Calculated properties

## stibnite Sb2S3 (space group Pnma)
HSE06+D3 results
conventional cell volume (20 atoms): 459.4 Å³

## CoRuTe4 (space group P2_1/c)
r2SCAN results
conventional cell volume: 265.0 Å³
number of atoms in the cell: 12

## Cu2GaAlSe4 (space group I-4)
r2SCAN results
conventional cell volume (16 atoms): 346.7 Å³
volume per atom: 21.67 Å³

## CsKBi3 (space group Fmmm)
PET-OMAD-S (machine-learned potential) results
conventional cell volume (Z = 8): 1772 Å³

## La2CSe (space group P6_3/mmc)
PET-OMAD-S (machine-learned potential) results
conventional cell volume (Z = 2): 193.5 Å³

## V3Cu (space group Cmmm)
PBEsol results
conventional cell volume: 100.0 Å³
number of formula units Z: 2

## ringwoodite (Mg2SiO4)
r2SCAN results
conventional cell volume: 524.2 Å³
number of formula units Z: 8
volume per atom: 9.360 Å³

## Ta5CuAu4 (space group Cmmm)
PBEsol results
conventional cell volume (20 atoms): 334.2 Å³